Simulation summary

crystal, space group, method, calculated band gap [eV]
SrNpN₃, C2/m, HSE06, 1.19